Calculated properties

1. OsTiSi in Ima2, no. 46: r²SCAN mean interband ε″ (800–2500 nm) 26